VMnFeAl [F4̄3m, no. 216], Sn dopant on an Al site, 1/8 substitution | optB88-vdW (remark: doubtful: it includes the strain energy of another functional's geometry) | substitutional energy 1.41 eV
Pd2Cu2Zn [I4/mmm], on the lattice of Pd2Au2Zn | optB88-vdW | average DOS within approximately ±0.2 eV of the Fermi level 0.313 states/eV per atom
BaPtCuGa [R3m, no. 160] | DFT-r2SCAN | atomic volume 23.3 A^3/atom
Sr₂MgMoO₆ [I4/m, no. 87], Sr-on-Mg antisite defect | r2SCAN with HSE06 band edges (remark: further charges may be stable) | charge-state transition level (1+/0) referenced to the VBM 0.98 eV | charge-state transition level (1+/0) under the CBM 2.56 eV
ScGeS [P4/nmm] | HSEsol | calculated energy gap 0.00 eV
Li₃Cu₄Ga₂ [P3̄m1, no. 164] | DFT-r2SCAN | calculated energy gap 0.00 eV
Y₃PdAl₃Si₂ [P6̄2m, no. 189] | optB88-vdW | atomic volume 19.5 A^3/atom
K2HgTe2 [I4/mmm] | MACE-MPA-0 (machine-learned potential) (remark: doubtful: it relaxed to a cell whose proportions differ from the given one's by over 8%) | atomic volume 50.3 A^3/atom
P-3m1 CaCd2Sb2(0001) on R-3m RbTbS2(0001) | r2SCAN+rVV10 with HSE06 band edges (remark: 4f levels left out) | valence-band offset (CaCd₂Sb₂ minus RbTbS₂) -0.30 eV | conduction-band offset (CaCd₂Sb₂ minus RbTbS₂) -2.84 eV
monoclinic ZrO₂, Ta dopant on a Zr site next to a Ca dopant on a Zr site | PBE0 (remark: the host may rearrange around Ca_Zr–Ta_Zr(+1)) | charge-state transition level (1+/1−) referenced to the VBM 1.48 eV
FrCdCl₃ [Pm3̄m, no. 221], In dopant on a Cd site, 1/8 substitution | DFT-r2SCAN | substitutional energy 0.68 eV
Mn₃FeN [Cmmm, no. 65] | DFT-r2SCAN | E_f -0.22 eV per atom
Ba₃CePu₂O₉ [P3̄m1, no. 164] | DFT-r2SCAN | energy above the ground-state hull 45 meV/atom | atomisation energy per atom 6.13 eV per atom | theoretical density 7.65 g/cm^3 | formation enthalpy with spin-orbit coupling -3.358 eV per atom
Sc₃SiN [P4/mbm, no. 127] | DFT-r2SCAN | atomic volume 16.3 A^3/atom
Na₆MgS₄ [P6₃mc, no. 186], Ca dopant on a Na site, 6c lattice site at (0.47, 0.53, 0.33) in reduced coordinates | r2SCAN with HSE06 band edges | charge-state transition level (1+/0) referenced to the VBM 3.49 eV | charge-state transition level (1+/0) under the CBM 0.07 eV
Ba₂MgAu₃Zn₄ [P4̄m2, no. 115] | DFT-r2SCAN | bulk elastic modulus 56 GPa